First-principles data

Crystal	Symmetry	Case	Functional	Remark	Result
K3Bi7O9Se3	P63, #173	neutral bismuth vacancy, Bi-rich	r2SCAN meta-GGA	-	defect formation enthalpy ΔHf 2.21 eV
ordered ZnSnSb0.5P1.5	C2, #5	-	GW (G0W0@r2SCAN)	-	calculated Eg (direct) 1.07 eV; quasi-particle pole strength at the valence band top 0.76; quasiparticle weight at the conduction band minimum 0.77; calculated SOC-corrected band gap 1.02 eV; calculated min. direct gap (incl. SOC) 1.02 eV
BaB3C12N3H	P-6, #174	spin-orbit: if heavy	phonons alone in r2SCAN, at 300 K	-	resistivity due to phonon scattering at room temperature, calculated with the r2SCAN functional and any correction for spin-orbit interaction 11.08 μΩ·cm; electron mean free path λ at room temperature (r2SCAN, with any SOC correction) 30.2 nm
Rb2UF6	Cmcm, #63	-	r2SCAN+U and HSE06	has imaginary modes	static εr 8.1